Task: estimate the r2SCAN+rVV10 result for NaTlHg<sub>2</sub>Cl<sub>8</sub> [P-1, #2].
Answer: avg. Bader vol. (Na) 9.3 Å^3, avg. Bader vol. (Tl) 18.2 Å^3, avg. Bader vol. (Hg) 21.6 Å^3 and avg. Bader vol. (Cl) 31.0 Å^3

Q: What does r2SCAN+rVV10 give for Na<sub>3</sub>I<sub>2</sub>Br [Immm, #71]?
A: The avg. Bader vol. (Na) is 10.0 Å^3, the avg. Bader vol. (I) is 53.6 Å^3 and the avg. Bader vol. (Br) is 45.1 Å^3.

Task: estimate the r2SCAN+U result for ZnMn<sub>11</sub>O<sub>16</sub> [C222, #21].
Answer: avg. Bader vol. (Zn) 10.9 Å^3, avg. Bader vol. (Mn) 9.1 Å^3 and avg. Bader vol. (O) 12.7 Å^3

Task: estimate the r2SCAN+rVV10 result for Sb<sub>2</sub>I<sub>2</sub>F<sub>11</sub> [C2, #5].
Answer: avg. Bader vol. (Sb) 8.3 Å^3, avg. Bader vol. (I) 35.3 Å^3 and avg. Bader vol. (F) 15.5 Å^3

Q: What does r2SCAN+rVV10 give for Sr<sub>3</sub>GeN [Pm-3m, #221]?
A: The avg. Bader vol. (Sr) is 20.7 Å^3, the avg. Bader vol. (Ge) is 52.6 Å^3 and the avg. Bader vol. (N) is 20.1 Å^3.

Task: estimate the r2SCAN+U result for Cs<sub>3</sub>NpF<sub>6</sub> [C2/m, #12].
Answer: avg. Bader vol. (Cs) 38.3 Å^3, avg. Bader vol. (Np) 19.9 Å^3 and avg. Bader vol. (F) 19.3 Å^3

Task: estimate the DFT (r2SCAN) result for Y<sub>2</sub>Cd<sub>3</sub>Pb<sub>3</sub> [Pmmm, #47].
Answer: avg. Bader vol. (Y) 17.6 Å^3, avg. Bader vol. (Cd) 25.3 Å^3 and avg. Bader vol. (Pb) 31.4 Å^3

Q: What does DFT (r2SCAN) give for Ir5Zn2GeB2 [P4/mbm]?
A: The avg. Bader vol. (Ir) is 16.7 Å^3, the avg. Bader vol. (Zn) is 10.2 Å^3, the avg. Bader vol. (Ge) is 10.9 Å^3 and the avg. Bader vol. (B) is 6.0 Å^3.

Q: What does DFT (r2SCAN) give for NbV<sub>5</sub>C<sub>3</sub> [C2/m, #12]?
A: The avg. Bader vol. (Nb) is 14.6 Å^3, the avg. Bader vol. (V) is 11.0 Å^3 and the avg. Bader vol. (C) is 11.6 Å^3.

Q: What does r2SCAN+rVV10 give for K2Pd2NpSe4 [C2/m]?
A: The avg. Bader vol. (K) is 21.0 Å^3, the avg. Bader vol. (Pd) is 19.4 Å^3, the avg. Bader vol. (Np) is 19.9 Å^3 and the avg. Bader vol. (Se) is 31.6 Å^3.

Q: What does DFT (r2SCAN) give for Ag7TaS6 [Cm]?
A: The avg. Bader vol. (Ag) is 19.7 Å^3, the avg. Bader vol. (Ta) is 13.7 Å^3 and the avg. Bader vol. (S) is 24.5 Å^3.

Q: What does r2SCAN+rVV10 give for C<sub>13</sub>H<sub>17</sub>BrCl<sub>2</sub>N<sub>2</sub>OPtS [P-1, #2]?
A: The avg. Bader vol. (Br) is 35.7 Å^3 and the avg. Bader vol. (Cl) is 31.9 Å^3.

Q: What does DFT (r2SCAN) give for AgH3C5O3S [P-1]?
A: The avg. Bader vol. (Ag) is 20.7 Å^3, the avg. Bader vol. (H) is 5.6 Å^3, the avg. Bader vol. (C) is 10.5 Å^3, the avg. Bader vol. (O) is 16.2 Å^3 and the avg. Bader vol. (S) is 5.1 Å^3.

Task: estimate the r2SCAN+rVV10 result for C<sub>14</sub>H<sub>21</sub>NO<sub>3</sub> [P2<sub>1</sub>, #4].
Answer: avg. Bader vol. (C) 8.9 Å^3, avg. Bader vol. (H) 5.9 Å^3, avg. Bader vol. (O) 15.9 Å^3 and avg. Bader vol. (N) 13.5 Å^3

Task: estimate the DFT (r2SCAN) result for Zr<sub>10</sub>Ga<sub>6</sub>C [P-31m, #162].
Answer: avg. Bader vol. (Zr) 16.5 Å^3, avg. Bader vol. (Ga) 24.4 Å^3 and avg. Bader vol. (C) 15.2 Å^3

Task: estimate the DFT (r2SCAN) result for AgBi2RuO6 [R3].
Answer: avg. Bader vol. (Ag) 17.6 Å^3, avg. Bader vol. (Bi) 18.2 Å^3, avg. Bader vol. (Ru) 10.3 Å^3 and avg. Bader vol. (O) 12.6 Å^3

Q: What does r2SCAN+rVV10 give for C7H4N2O2Se [P21]?
A: The avg. Bader vol. (C) is 10.6 Å^3, the avg. Bader vol. (H) is 6.0 Å^3, the avg. Bader vol. (O) is 16.3 Å^3, the avg. Bader vol. (N) is 14.9 Å^3 and the avg. Bader vol. (Se) is 24.4 Å^3.

Task: estimate the DFT (r2SCAN) result for GaTiVO<sub>6</sub> [P4<sub>2</sub>nm, #102].
Answer: avg. Bader vol. (Ga) 6.9 Å^3, avg. Bader vol. (Ti) 6.8 Å^3, avg. Bader vol. (V) 6.2 Å^3 and avg. Bader vol. (O) 11.7 Å^3

Q: What does DFT (r2SCAN) give for Rh3GaAl2 [P4/mmm]?
A: The avg. Bader vol. (Rh) is 19.7 Å^3, the avg. Bader vol. (Ga) is 10.8 Å^3 and the avg. Bader vol. (Al) is 5.0 Å^3.

Q: What does r2SCAN+rVV10 give for Ca8Bi4H2O [I4/mmm]?
A: The avg. Bader vol. (Ca) is 14.8 Å^3, the avg. Bader vol. (Bi) is 53.5 Å^3, the avg. Bader vol. (O) is 16.7 Å^3 and the avg. Bader vol. (H) is 11.0 Å^3.

Task: estimate the r2SCAN+U result for cubic Ra2MnWO6 [Fm-3m].
Answer: avg. Bader vol. (Ra) 24.2 Å^3, avg. Bader vol. (Mn) 10.0 Å^3, avg. Bader vol. (W) 8.5 Å^3 and avg. Bader vol. (O) 13.0 Å^3

Task: estimate the DFT (r2SCAN) result for Li<sub>3</sub>PmHo<sub>2</sub>S<sub>6</sub> [C2/m, #12].
Answer: avg. Bader vol. (Li) 4.0 Å^3, avg. Bader vol. (Pm) 17.8 Å^3, avg. Bader vol. (Ho) 14.9 Å^3 and avg. Bader vol. (S) 31.5 Å^3

Q: What does DFT (r2SCAN) give for Mg<sub>2</sub>Pd<sub>2</sub>Al [C2/c, #15]?
A: The avg. Bader vol. (Mg) is 6.6 Å^3, the avg. Bader vol. (Pd) is 30.8 Å^3 and the avg. Bader vol. (Al) is 12.4 Å^3.

Task: estimate the r2SCAN+rVV10 result for Sr<sub>3</sub>La<sub>2</sub>YTe<sub>6</sub> [C2/m, #12].
Answer: avg. Bader vol. (Sr) 20.2 Å^3, avg. Bader vol. (La) 24.9 Å^3, avg. Bader vol. (Y) 17.9 Å^3 and avg. Bader vol. (Te) 46.8 Å^3

Q: What does r2SCAN+rVV10 give for Y2Ag3ScTe6 [C2/m]?
A: The avg. Bader vol. (Ag) is 21.0 Å^3, the avg. Bader vol. (Y) is 16.3 Å^3, the avg. Bader vol. (Sc) is 12.2 Å^3 and the avg. Bader vol. (Te) is 37.8 Å^3.

Task: estimate the r2SCAN+rVV10 result for V<sub>2</sub>Te [P4/nmm, #129].
Answer: avg. Bader vol. (V) 13.0 Å^3 and avg. Bader vol. (Te) 28.9 Å^3

Q: What does r2SCAN+rVV10 give for OsO4 [C2/c]?
A: The avg. Bader vol. (Os) is 11.9 Å^3 and the avg. Bader vol. (O) is 15.5 Å^3.

Q: What does DFT (r2SCAN) give for Ba<sub>6</sub>Sr<sub>2</sub>RhAu [Fm-3m, #225]?
A: The avg. Bader vol. (Ba) is 42.8 Å^3, the avg. Bader vol. (Sr) is 87.4 Å^3, the avg. Bader vol. (Rh) is 44.4 Å^3 and the avg. Bader vol. (Au) is 47.4 Å^3.

Q: What does DFT (r2SCAN) give for Cs<sub>2</sub>CuF<sub>5</sub> [P4/mmm, #123]?
A: The avg. Bader vol. (Cs) is 33.7 Å^3, the avg. Bader vol. (Cu) is 7.1 Å^3 and the avg. Bader vol. (F) is 14.9 Å^3.

Task: estimate the r2SCAN+U result for CoGaCrO4 [P4122].
Answer: avg. Bader vol. (Co) 11.2 Å^3, avg. Bader vol. (Ga) 6.9 Å^3, avg. Bader vol. (Cr) 7.7 Å^3 and avg. Bader vol. (O) 11.8 Å^3

Q: What does DFT (r2SCAN) give for Ni<sub>3</sub>Sn [Pmmn, #59]?
A: The avg. Bader vol. (Ni) is 11.7 Å^3 and the avg. Bader vol. (Sn) is 15.1 Å^3.

Q: What does DFT (r2SCAN) give for MnNi<sub>5</sub>Te [P4/mmm, #123]?
A: The avg. Bader vol. (Mn) is 10.2 Å^3, the avg. Bader vol. (Ni) is 12.1 Å^3 and the avg. Bader vol. (Te) is 21.9 Å^3.